First-principles data

| formula | symmetry | system | theory | remark | result |
|---|---|---|---|---|---|
| Dy6MgSc2HfS14 | Pm | - | r²SCAN+rVV10, from the Fermi surface | - | average plasma frequency ω_p 1.87 eV |
| Rb4Ce3US8 | R-3m, rhombohedral | - | r²SCAN+rVV10 | - | mean Bader atomic volume of rubidium 28.2 Å^3; mean Bader atomic volume of cerium 20.8 Å^3; mean Bader atomic volume of uranium 21.9 Å^3; mean Bader atomic volume of sulfur 34.2 Å^3 |
| Fe2Ti3W(PO4)6 | P1, triclinic | - | r²SCAN+U shifted to the HSE06 gap | - | calculated absorption onset energy minus bandgap 0.02 eV; E_onset (direct absorption, α = 10/μm) 3.98 eV; linear absorption coefficient (direct transitions, 589 nm) 0.91 per μm; ideal solar conversion efficiency of a 0.5 micron thick PV cell without phonon-assisted absorption 23.5 % |
| AlOCl | Pca21 | sheet, 1 layer | HSE12s | - | CBM depth below vacuum 3.28 eV |
| LiLa2FeO6 | R-3, rhombohedral | neutral iron vacancy (V_Fe), 40 atoms/cell | GGA-PBEsol | not the ground state | total magnetic moment per cell 14 μB; maximum spin magnetic moment on a single atom 2.212 μB |
| Sc5Pt2 | Ibam | - | r²SCAN | - | formation energy from the elements -0.87 eV atom⁻¹ |
| Mn(CO3)2 | P2_1/c, monoclinic | T/K = 600 | r²SCAN+U | - | cutoff frequency for 50% of the phonon heat transport in 100 nm grains 97 cm^-1; cutoff frequency for 90% of the phonon heat transport in 100 nm grains 275 cm^-1 |
| Tl3PmDy2Se6 | C2/m, monoclinic | - | r²SCAN+rVV10 | - | electron effective mass along [100] 0.49 mₑ; m_e* along b 0.54 mₑ; effective electron mass along c* 5.6 mₑ |
| NH4Fe3(SO4)2(OH)6 | C2, monoclinic | - | r²SCAN+U+rVV10 | - | effective valence band density of states (300 K) 7.5e+20 cm^-3; separation of the two highest valence bands in the VBM spin channel 0.26 eV |
| BaZr(BO3)2 | R-3 | K on Ba's site, in the growth that favours it most | r²SCAN with HSE06 band edges | further charges may be stable | defect formation energy ΔH_D,q (q = 0, E_F = E_V) 1.47 eV; defect formation energy ΔH_D,q (q = -1, E_F = E_V) 2.65 eV |
| La5Sb3Br | P6_3/mcm, hexagonal | - | r²SCAN+rVV10 | - | imaginary dielectric function ε_2 (interband only) at 3 eV 11; imaginary dielectric function ε_2 (interband only) at 5 eV 11 |
| Li2CrV(P2O7)2 | P1, triclinic | - | r²SCAN+U | - | Curie transition temperature 4.2 K; mean-field critical temperature 7.0 K; θ_CW 6.6 K; magnon bandwidth 3.4 meV; spin-wave stiffness 3.7 meV Å²; exchange stiffness constant A_ex 0.03 pJ/m |